First-principles data

r2SCAN and r2SCAN+rVV10 run on TlI3 (Pnma) finished: static k value = 20.6